Simulation summary

PBEsol gives Zr3TiFe4H4 [Fmm2] a net magnetization of 0.3 μB per atom.

HSE06 gives amorphous Si26.5Ta3.9Ti2.3O67.3 (remark: a learned potential made the glass) a theoretical E_g (with band tails) of 5.342 eV.

r2SCAN gives CuGeP2 [I-42d] an electronic DOS at the Fermi energy of 0.55 per eV per atom.

r2SCAN gives CuAsTe [Pnma] an unsigned quadrupole coupling constant (QCC) of As of 140 MHz, a frequency of the uppermost As NQR line of 70.4 MHz, an EFG tensor eigenvalue V_zz for Te of 50.6 ×10²¹ V/m² and a tellurium electric field gradient (EFG) asymmetry parameter of 0.14.

r2SCAN gives Ag2IrF6 [C2/m] an electron effective mass m_n* (density of states) of 7.6 mₑ, a N_c at 300 K of 5.2e+20 cm⁻³, an energy separation to the next conduction band of the same spin of 2.10 eV, an energy separation to the opposite-spin conduction band minimum of 1.56 eV, a hole mass of 2.8 mₑ and a density of states effective mass of holes of 2.4 mₑ.

optB88-vdW predicts that La3YB4S12 [Pm] (remark: doubtful: it includes the strain energy of another functional's geometry) has a formation energy of -1.3 eV/atom.

vdW-DF3-opt2 gives SrMn2As2 [P-3m1] (remark: in its own antiferromagnetic order) a net magnetization of 0.0 μB per atom.

HSE06 gives a N substitutional on O in Ca9CdO10 [C2/m] (crystallographic site 4i, (x, y, z) = (0.25, 0, 0.75)) a transition level ε(0/1-) measured from the VBM of 2.25 eV and a transition level ε(0/1-) measured down from the CBM of 2.84 eV.

r2SCAN gives HfNiPdIn [F-43m] (remark: metallic, and in good metals electrons carry most of the heat) a K/μ of 3.41, a speed of sound (longitudinal) of 4.38 km/s, a transverse acoustic velocity of 2.01 km/s, an average speed of sound of 2.27 km/s, a characteristic Debye temperature Θ of 265 K and a minimum phonon thermal conductivity of 0.72 W/m-K.

r2SCAN gives the (101) surface of LaZn2 [Imma] (terminated by a half-occupied layer of Zn over La) a work function φ of 3.5 eV.

Boltzmann equation in r2SCAN predicts that Mn3TeO6 [R-3] has a fraction of the phonon thermal conductivity carried by interband tunneling at 300 K (r2SCAN BTE) of 14.75 % and an average frequency-normalised phonon broadening at 300 K at the r2SCAN level of 3.4 %.

r2SCAN gives the (311) surface of normal spinel Mg2SnO4 an E_surf of 1.8 J/m².

r2SCAN gives eta-Ti3Zn3O a superconducting pairing gap of 0.51 meV, a relative width of the superconducting gap distribution of 16 %, a superconducting London penetration depth of 120 nm, a coherence length of 45 nm, an electronic heat capacity coefficient renormalised by electron-phonon coupling of 20 mJ/(K² mol of formula units) and a density of states at the Fermi level for both spins of 0.76 per eV per atom.

r2SCAN+rVV10 gives Cs3Rb4NaBr8 [R-3m] a theoretical VBM–CBM gap of 4.6 eV.

r2SCAN gives the (110) surface of HgGeSb2 [I-42d] (6.7 Å slab) a work function φ of 4.8 eV.

r2SCAN+rVV10 with HSE06 band edges gives the trigonal GeO2(10-10)/ferroelectric orthorhombic ZrO2(210) interface a valence band discontinuity ΔE_v (positive if higher in GeO2) of -0.89 eV and a conduction band discontinuity ΔE_c (positive if higher in GeO2) of -0.96 eV.